{"compound": "uranyl metaborate", "space_group": "C2/c", "system": "electrons", "method": "HSE06 + SOC", "remark": "The electrons are so heavy that they may hop rather than move in bands, which the calculation assumes", "Seebeck coefficient (1e+18 cm⁻³ doping, 900 K) [uV/K]": -947, "Seebeck coefficient (1e+19 cm⁻³ doping, 900 K) [uV/K]": -748, "Seebeck coefficient (1e+20 cm⁻³ doping, 900 K) [uV/K]": -550, "Seebeck coefficient (1e+21 cm⁻³ doping, 900 K) [uV/K]": -350}